First-principles data

Ti8C3N4 (No. 166)
functional: r2SCAN
width of the hyperbolic range of photon energy: 0.00 eV
chroma C*: 8
lightness L*: 74
redness a*: 2
yellowness b*: 8
least plasma energy over polarisations: 3.73 eV

Ag3BiTe4 (No. 12)
functional: r2SCAN+rVV10
width of the hyperbolic range of photon energy: 0.00 eV
chroma C*: 2
lightness L*: 82
redness a*: -2
yellowness b*: -1
least plasma energy over polarisations: 2.79 eV

HfZr4C4 (No. 12)
functional: r2SCAN
width of the hyperbolic range of photon energy: 0.00 eV
chroma C*: 2
lightness L*: 72
redness a*: -1
yellowness b*: 1
least plasma energy over polarisations: 2.49 eV

Er2Cu2Pb (Cmmm)
functional: r2SCAN
width of the hyperbolic range of photon energy: 0.00 eV
chroma C*: 6
lightness L*: 73.7
redness a*: 5
yellowness b*: -3
least plasma energy over polarisations: 3.48 eV

delta-tungsten mononitride
functional: r2SCAN
width of the hyperbolic range of photon energy: 0.00 eV
chroma C*: 26
lightness L*: 83
redness a*: 7
yellowness b*: 25
least plasma energy over polarisations: 8.37 eV

Cs6SiS4 (No. 186)
functional: r2SCAN+rVV10
width of the hyperbolic range of photon energy: 0.00 eV
chroma C*: 4
lightness L*: 34
redness a*: 4
yellowness b*: 1
least plasma energy over polarisations: 0.79 eV